Simulation summary

Q: What does r2SCAN+SOC give for AsCu3 in Pm-3m?
A: The volume of the conventional unit cell is 50.91 Å³ and the number of formula units Z is 1.

Q: What does SCAN+rVV10 give for ZnO?
A: The unit cell volume (Z = 2) is 46.92 Å³.